Calculated properties

Q: What does r2SCAN meta-GGA give for Ca12V7ReO32 in P1?
A: The volume of the conventional unit cell (Z = 1) is 665.1 Å³.

Q: What does DFT (PBEsol) give for Pb2BeS2Se in P3m1, No. 156?
A: The conventional cell volume (Z = 1) is 137.6 Å³.

Q: What does DFT (PBEsol) give for monoclinic Cu2GeS3 in Cc?
A: The unit cell volume is 434.3 Å³ and the number of formula units Z is 4.

Q: What does MS-B86bl give for ZrTa2N in P4/nmm, No. 129?
A: The volume of the unit cell is 122.3 Å³, the number of atoms in the cell is 8 and the volume per atom is 15.29 Å³.

Task: estimate the optB88-vdW result for PbBi in P4/mmm, No. 123.
Answer: unit cell volume (2 atoms) 66.24 Å³ and volume per atom 33.12 Å³

Q: What does SevenNet-0 (machine-learned potential) give for La2NP in P4/nmm, No. 129?
A: The volume of the conventional unit cell is 190.4 Å³ and the number of formula units Z is 2.

Q: What does r2SCAN meta-GGA give for BaRh2PbSb in I4mm, No. 107?
A: The unit cell volume is 255.4 Å³ and the number of atoms in the cell is 10.

Task: estimate the EAM (force field) result for TiPtPdAu in I-4m2, No. 119.
Answer: conventional cell volume (Z = 2) 129.1 Å³

Q: What does DFT (PBEsol) give for PbBr2 in P42/mnm, No. 136?
A: The unit-cell volume (6 atoms) is 224.4 Å³.

Task: estimate the r2SCAN+rVV10 result for C11H10Br2O3 in P21, No. 4.
Answer: unit-cell volume 531.4 Å³ and number of formula units Z 2

Task: estimate the r2SCAN+rVV10 result for BeVS3 in C2221, No. 20.
Answer: volume of the unit cell 375.2 Å³ and number of atoms in the cell 20

Task: estimate the DFT (PBEsol) result for Na4MnN2S in P4/mmm, No. 123.
Answer: conventional cell volume 121.2 Å³, number of formula units Z 1 and volume per atom 15.15 Å³

Q: What does EAM (force field) give for FePtNi4 in Cmmm, No. 65?
A: The conventional cell volume (12 atoms) is 135.6 Å³.

Task: estimate the PBE+D3(BJ) result for W2S3Se in P3m1, No. 156.
Answer: cell volume (6 atoms) 107.9 Å³ and volume per atom 17.99 Å³

Q: What does PBE+D3 give for SbTeI in C2/m, No. 12?
A: The unit-cell volume (Z = 4) is 411.1 Å³.

Task: estimate the r2SCAN meta-GGA result for MgZrN2 in I41/amd, No. 141.
Answer: unit-cell volume (16 atoms) 183.0 Å³ and volume per atom 11.44 Å³

Task: estimate the r2SCAN meta-GGA result for Hg5Zn2Se7 in I-4m2, No. 119.
Answer: unit cell volume (Z = 2) 768.4 Å³

Q: What does r2SCAN meta-GGA give for Zn2WO5 in P21/c?
A: The volume of the conventional unit cell is 379.8 Å³ and the number of formula units Z is 4.

Q: What does DFT (PBEsol) give for Pd2Ge2SeS in P21, No. 4?
A: The unit cell volume is 210.2 Å³ and the number of formula units Z is 2.

Q: What does DFT (PBEsol) give for Be7B in Fm-3m?
A: The volume of the unit cell is 242.6 Å³ and the number of formula units Z is 4.

Q: What does HSE06 hybrid DFT give for Sr2ZnSeO6 in Fm-3m, No. 225?
A: The unit cell volume (Z = 4) is 464.6 Å³.

Task: estimate the DFT-LDA result for HfZrAl4 in F-43m.
Answer: volume of the unit cell (24 atoms) 402.6 Å³

Task: estimate the rev-vdW-DF2 result for InB2N3 in P3m1, No. 156.
Answer: unit cell volume 129.1 Å³ and number of atoms in the cell 12

Q: What does MACE-MPA-0 (machine-learned potential) give for InB2N2P in I-4m2 (remark: doubtful: it relaxed to a cell whose proportions differ from the given one's by over 8%)?
A: The cell volume is 127.4 Å³ and the number of formula units Z is 2.

Q: What does r2SCAN+D4 give for Si2H6ClF in Cm, No. 8?
A: The cell volume is 296.6 Å³ and the number of atoms in the cell is 20.

Task: estimate the r2SCAN meta-GGA result for K2Rb3AuO2Te in Pmm2, No. 25.
Answer: volume of the conventional unit cell 290.9 Å³, number of formula units Z 1 and volume per atom 32.32 Å³

Task: estimate the DFT (PBEsol) result for YPd5Sn in P4/mmm, No. 123.
Answer: cell volume (7 atoms) 122.8 Å³

Q: What does PET-OMat-S (machine-learned potential) give for InAl3P4 in Cm, No. 8?
A: The cell volume (16 atoms) is 354.2 Å³.

Q: What does DFT (PBE) give for LiSbSe2 in Pmmn, No. 59?
A: The unit cell volume (Z = 2) is 189.7 Å³.

Task: estimate the r2SCAN+rVV10 result for YMgCuAs2 in P3m1.
Answer: unit cell volume 101.7 Å³, number of formula units Z 1 and volume per atom 20.34 Å³

Task: estimate the DFT (PBEsol) result for Ru2CSi in P21.
Answer: volume of the conventional unit cell (8 atoms) 94.93 Å³

Task: estimate the MS1 result for Pd3Au in I4/mmm, No. 139.
Answer: unit-cell volume (8 atoms) 121.4 Å³